compound  space group  theory  result
Co1 Ni2 Se4  C2/m  r2SCAN  elastic stiffness C11 119 GPa; elastic stiffness C12 50.8 GPa; elastic stiffness C13 53.1 GPa; elastic stiffness C22 157 GPa; elastic stiffness C23 63.6 GPa; elastic stiffness C33 159 GPa
Ca5 Cr1 N5  C2/m  r2SCAN  elastic stiffness C11 114 GPa; elastic stiffness C12 36.5 GPa; elastic stiffness C13 28.5 GPa; elastic stiffness C22 138 GPa; elastic stiffness C23 37.1 GPa; elastic stiffness C33 91.1 GPa
Ag4 Ga2 La1  Cmmm  r2SCAN  elastic stiffness C44 41.8 GPa; elastic stiffness C55 23.3 GPa; elastic stiffness C66 42.6 GPa
Mg(NO3)3  Cc  r2SCAN  elastic stiffness C11 17.6 GPa; elastic stiffness C12 1.7 GPa; elastic stiffness C13 7.4 GPa; elastic stiffness C22 22.9 GPa; elastic stiffness C23 7.1 GPa; elastic stiffness C33 17.2 GPa
Am1 Na5 O6  C2/m  r2SCAN  elastic stiffness C11 115 GPa; elastic stiffness C12 37.2 GPa; elastic stiffness C13 29.7 GPa; elastic stiffness C22 124 GPa; elastic stiffness C23 25.2 GPa; elastic stiffness C33 125 GPa
Au2 Cs2 S4 Sn1  Fddd  r²SCAN+rVV10  elastic stiffness C11 46.5 GPa; elastic stiffness C12 20.1 GPa; elastic stiffness C13 10.0 GPa; elastic stiffness C22 29.3 GPa; elastic stiffness C23 10.0 GPa; elastic stiffness C33 28.6 GPa
cubic perovskite cesium lead fluoride  -  r2SCAN  elastic stiffness C11 95.6 GPa; elastic stiffness C12 21.1 GPa; elastic stiffness C44 10.5 GPa
Cu1 Si4 Zr4  C2/m  r2SCAN  elastic stiffness C11 335 GPa; elastic stiffness C12 81.3 GPa; elastic stiffness C13 57.8 GPa; elastic stiffness C22 248 GPa; elastic stiffness C23 102 GPa; elastic stiffness C33 290 GPa
Hf3 P2  Pnma  r2SCAN  elastic stiffness C44 110 GPa; elastic stiffness C55 88.5 GPa; elastic stiffness C66 107 GPa
Ag1 Ni1 Se2  R$\bar{3}$m  r2SCAN  elastic stiffness C11 130 GPa; elastic stiffness C12 50.5 GPa; elastic stiffness C13 64.8 GPa; elastic stiffness C33 114 GPa; elastic stiffness C44 19.1 GPa; elastic stiffness C14 6.6 GPa
Bi4 Mg4 Ni5  R3m  r2SCAN  elastic stiffness C11 130 GPa; elastic stiffness C12 61.1 GPa; elastic stiffness C13 50.2 GPa; elastic stiffness C33 140 GPa; elastic stiffness C44 36.6 GPa; elastic stiffness C14 7.8 GPa
C$_{11}$H$_{12}$N$_{4}$O$_{3}$S  P$\bar{1}$  r²SCAN+rVV10  elastic stiffness C11 21.4 GPa; elastic stiffness C12 17.1 GPa; elastic stiffness C13 16.0 GPa; elastic stiffness C22 35.0 GPa; elastic stiffness C23 17.7 GPa; elastic stiffness C33 22.5 GPa
monoclinic barium bismuthate  C2/m  r2SCAN  elastic stiffness C44 33.0 GPa; elastic stiffness C55 62.1 GPa; elastic stiffness C66 34.3 GPa; elastic stiffness C15 5.8 GPa; elastic stiffness C25 -12.4 GPa; elastic stiffness C35 -10.4 GPa
Ir2 Pd1 Sc3  P4/mmm  r2SCAN  elastic stiffness C11 258 GPa; elastic stiffness C12 85.2 GPa; elastic stiffness C13 125 GPa; elastic stiffness C33 209 GPa; elastic stiffness C44 69.4 GPa; elastic stiffness C66 62.3 GPa
Pd5 Pt1  C2/m  r2SCAN  elastic stiffness C46 -21.9 GPa
Ba3 Gd4 O9  R32  r2SCAN  elastic stiffness C11 179 GPa; elastic stiffness C12 86.9 GPa; elastic stiffness C13 57.9 GPa; elastic stiffness C33 193 GPa; elastic stiffness C44 34.0 GPa; elastic stiffness C14 -2.0 GPa